Computed values

Ca1 Fe8 Nb4 (No. 191) was studied in r2SCAN meta-GGA, where its cell volume equals 192.4 Å³ and its number of atoms in the cell equals 13.
Within revPBE, huntite-type GdFe3(BO3)4 is found to have a unit cell volume (hexagonal axes, 60 atoms) of 633.0 Å³.
P1 Te1 Zr2 (No. 160) was studied in r2SCAN meta-GGA, where its unit-cell volume (hexagonal axes, 12 atoms) equals 258.6 Å³ and its volume per atom equals 21.55 Å³.
Ba1 O3 Sb1 (No. 146) was studied in r2SCAN meta-GGA, where its unit cell volume (hexagonal axes, Z = 6) equals 515.5 Å³.
Cu1 Mo1 Pt1 (No. 187) was studied in SCAN+rVV10, where its unit cell volume (3 atoms) equals 41.04 Å³.
Within r2SCAN+U, Li1 O11 P3 V2 (No. 5) is found to have a unit cell volume of 786.8 Å³ and a number of formula units Z of 4.
Co4 Mo1 W1 (No. 216) was studied in MACE-MPA-0 (machine-learned potential), where its cell volume V equals 288.0 Å³ and its number of formula units Z equals 4.
Within DFT (PBEsol), Cr1 Na2 Se4 Ti1 (No. 10) is found to have a unit cell volume of 164.4 Å³ and a number of formula units Z of 1.
CaRhAlSi2 (I-4m2) was studied in MACE-MPA-0 (machine-learned potential), where its unit cell volume (10 atoms) equals 169.8 Å³.
Ag3 Nb1 Se4 (No. 215) was studied in rMS-RPBEl, where its conventional cell volume (8 atoms) equals 241.6 Å³.
O1 Sn1 (No. 31) was studied in PET-OMAD-S+D3(BJ) (machine-learned potential), where its unit cell volume (4 atoms) equals 66.09 Å³.
Co4 Cu1 (No. 166) was studied in MEAM (force field), where its unit cell volume (hexagonal axes, Z = 3) equals 168.9 Å³ and its volume per atom equals 11.26 Å³.